Computed values

[LDA] AlB3N4 (space group Pmm2, no. 25): unit cell volume (8 atoms) = 77.56 Å³
[r2SCAN] Ti6CON (space group P42nm): unit cell volume = 224.8 Å³, number of atoms in the cell = 18
[HSE06+D3(BJ)] WTiS2Se2 (space group P3m1, no. 156): cell volume V = 111.0 Å³, number of atoms in the cell = 6
[r2SCAN] Ag3Ga2Sn2 (space group P-1, no. 2): volume of the unit cell (Z = 1) = 147.9 Å³
[PBE] Cd3Be3S4Se2 (space group P3m1, no. 156): volume of the unit cell (Z = 1) = 251.8 Å³
[PET-OMAD-S (machine-learned potential)] Hf3NbC4 (space group Pm-3m): conventional cell volume = 95.08 Å³, number of atoms in the cell = 8, volume per atom = 11.88 Å³
[BEEF-vdW] Mo2Al2C (space group P63/mmc, no. 194): unit cell volume = 146.6 Å³, number of atoms in the cell = 10
[r2SCAN] thallium tetracyanoborate (space group I41/a, no. 88): unit cell volume (40 atoms) = 710.8 Å³
[r2SCAN] SrCd3C4N8 (space group R-3m, no. 166): unit-cell volume (hexagonal axes) = 678.3 Å³, number of atoms in the cell = 48
[r2SCAN+rVV10] niobium oxide dichloride (space group C2, no. 5): unit cell volume = 322.1 Å³, number of formula units Z = 4, volume per atom = 20.13 Å³
[r2SCAN] CdZn2STe2 (space group I-4m2, no. 119): unit cell volume = 327.5 Å³, number of formula units Z = 2
[PBEsol] USb2 (space group P4/nmm): conventional cell volume = 154.0 Å³, number of atoms in the cell = 6